Task: estimate the r2SCAN result for RbK2Ag3Bi2 in R-3m, rhombohedral.
Answer: total magnetic moment per formula unit 0.00 μB

Q: What does r2SCAN give for Rb24Pb7BiF48 in P1, triclinic (remark: the magnetic order is undecided)?
A: The total spin moment per formula unit is 1.00 μB.

Task: estimate the r²SCAN+rVV10 result for LaTaO4 in P2/c.
Answer: magnetic moment 0.00 μB/formula unit

Q: What does HSE06 give for CrNbO4 in I41md, tetragonal (remark: the magnetic order is undecided)?
A: The magnetic moment is 0.00 μB per formula unit.

Task: estimate the r2SCAN result for Sm5Pt2Te2 in Cmcm, orthorhombic (remark: 4f moments left out).
Answer: magnetic moment per formula unit 0.00 μB

Q: What does HSE06 give for LiCaAs in F-43m, cubic?
A: The total spin moment is 0.00 μB/formula unit.

Task: estimate the revPBE result for rutile VO2.
Answer: total spin moment per formula unit 1.00 μB

Task: estimate the MS2 result for C15 TaV2 in Fd-3m, cubic.
Answer: net magnetic moment 0.00 μB per formula unit

Task: estimate the WC result for CrRePt6 in P4/mmm, tetragonal (remark: another spin order may be lower).
Answer: net magnetic moment 4.16 μB per formula unit

Task: estimate the r2SCAN result for Sc3Ni4Ge2Si2 in Immm.
Answer: total spin moment per formula unit 0.00 μB

Task: estimate the r2SCAN result for KPrS2 in R-3m, rhombohedral (remark: doubtful: the cell isn't fully relaxed; other calculations of this phase find no net moment).
Answer: net moment 2.0 μB per formula unit

Task: estimate the r2SCAN result for LuV2O6 in C2/m, monoclinic (remark: other calculations of this phase find no net moment).
Answer: magnetic moment 1.00 μB per formula unit

Q: What does HSE06 give for KHAs2O6 in C2, monoclinic?
A: The total magnetic moment per formula unit is 0.00 μB.

Q: What does r2SCAN give for ThRu2B2 in Fddd, orthorhombic?
A: The total spin moment is 0.00 μB per formula unit.

Q: What does MS0 give for MgV3N in Pm-3m (remark: another spin order may be lower)?
A: The total spin moment is 2.94 μB/formula unit.

Q: What does r2SCAN give for Sr5Fe2MoO10 in I4/mmm, tetragonal (remark: another spin order may be lower)?
A: The net magnetic moment per formula unit is 10.24 μB.